formula & space group & case & method & remark & result & expt. \\
\hline
BeZnS₂ & P3m1 & - & DFT (PBEsol) & - & calculated minimum vertical band gap 3.155 eV & - \\
Ta₄Ni₂H₃ & P4̄m2 & - & DFT (r2SCAN) & - & density 13.87 g/cm^3; energy relative to competing phases 86 meV atom⁻¹; E_coh per atom 5.52 eV atom⁻¹; N(EF) 0.32 per eV per atom & - \\
Tl₄AuTe₂I & I4/mcm & - & DFT (r2SCAN) & - & magnetic moment per atom 0.0 Bohr magnetons per atom & - \\
Mn₄Mo₃O₁₃ & R3 & - & r2SCAN+U & - & largest atom-resolved magnetic moment 4.02 μB; spontaneous magnetization 0.00 T; FM stabilisation energy against the most favourable competing order -18 meV per magnetic atom & - \\
sodium tantalate & R3c & - & DFT (r2SCAN) & - & energy relative to competing phases -53 meV atom⁻¹ & - \\
Ni2Ga2Ge & P-3m1 & (10-10) surface, no spin & DFT (r2SCAN) & - & E_vac − EF 4.5 eV & - \\
AlB2-type niobium diboride & P6/mmm & ε_[0001] = -1%, uniaxial & DFT (PBEsol) & - & near-Fermi-level density of states (DOS, window half-width ≈ 0.2 eV) 0.324 states/eV per atom; mean Fermi velocity ⟨vF⟩ 8.347 10⁵ m/s; intraband plasma frequency ωp (isotropic average) 8.492 eV; bare in-plane plasma frequency ωp,ab 8.305 eV; free-carrier plasma energy in the c direction 8.853 eV; direction-averaged ρλ 6.128 10⁻¹⁶ Ω m² & - \\
ordered Sc₀.₅In₀.₅N & P3m1 & - & DFT (PBE) & doubtful & orientationally averaged effective hole mass (harmonic average) 0.555 m₀ & - \\
TeSe & P1 & - & derived from G0W0 from r2SCAN & - & calculated G₀W₀ quasiparticle band gap 1.02 eV & Se0.5Te0.5 (alloy, P3121): optical gap 0.75 eV (approximate, nominal composition, optical absorption) \\
CuCr₄AlTe₈ & I4̄m2 & bromine-on-tellurium substitution (next to 1 Al and 3 Cr), on 1 of 16 sublattice sites & DFT (PBE) & doubtful: the moment doesn't fit the electron count, so bands are partly filled on this k-mesh & net spin magnetization integrated over the cell 24.89 μB; maximum local spin moment 3.184 μB & - \\
Cs₂NaTlF₆ & R3̄m & - & DFT (r2SCAN) & - & density 5.30 g/cm^3; E_coh per atom 3.65 eV atom⁻¹ & - \\
Lu₂Y₂Ge₃ & I2₁3 & - & DFT (r2SCAN) & - & volume 24 A^3/atom & - \\
LuSF & Pnma & - & DFT (PBE) & - & enthalpy of formation -2.9 eV atom⁻¹ & - \\
RhBiAs & P2₁/c & - & hybrid DFT (HSE06) & - & calculated band gap 0.0 eV & - \\
NbVO₂(PO₄)₂ & P4/n & - & r2SCAN+rVV10 & - & pressure coefficient of the mean refractive index 17.55 10⁻³ per GPa; largest stress-optical coefficient 6.59 per TPa; maximum M2 (longitudinal acoustic mode) 39.7 10⁻¹⁵ s³/kg; maximum Brillouin figure of merit n⁷p²/(ρv) 724.2 10⁻⁹ m² s/kg & - \\
In₂AsN & P4̄m2 & - & DFT (r2SCAN) & - & mixing enthalpy with respect to F4̄3m InAs and F4̄3m InN 211.9 meV atom⁻¹ & - \\
cinnabar (mercury sulfide) & - & - & r2SCAN+rVV10 & - & enthalpy of formation -0.2 eV atom⁻¹ & formation enthalpy -13.9 kcal/mol (cinnabar, 298 K) \\
CoMoI5 & Ama2 & - & r2SCAN+U+rVV10 & - & largest atom-resolved magnetic moment 2.57 μB; spontaneous magnetization 0.00 T; FM stabilisation energy against the most favourable competing order -74 meV per magnetic atom & - \\
NaBrCl₂ & R3̄m & - & DFT (r2SCAN) & - & high-frequency relative permittivity 3.07; lowest zone-centre optical mode frequency 93 cm^-1; highest optical phonon frequency for q → 0 including the nonanalytic term 305 cm^-1 & - \\
corundum-type indium oxide & R3̄c & - & DFT (PBEsol) & doubtful & static dielectric constant 13 & - \\
SnPbSi₂Ge₄ & Fmm2 & (001) plane strained biaxially by -4.5%, remaining dimensions unchanged & rSCAN & - & near-Fermi-level density of states (DOS, window half-width ≈ 0.2 eV) 0.024 states/eV per atom & - \\
Rb₂KTlTe₄ & P6̄m2 & - & r2SCAN+rVV10 & - & density 4.47 g/cm^3; energy relative to competing phases 46 meV atom⁻¹; E_coh per atom 2.66 eV atom⁻¹ & - \\
CaMg & Pm3̄m & - & DFT (r2SCAN) & - & enthalpy of formation -0.1 eV atom⁻¹ & - \\
RuSe2 & Pa-3 & - & r2SCAN+rVV10 & - & magnetic moment per atom 0.0 Bohr magnetons per atom & - \\